According to LDA, CdHgSTe (space group P3m1) has a volume of the conventional unit cell of 113.8 Å³, a number of formula units Z of 1 and a volume per atom of 28.45 Å³.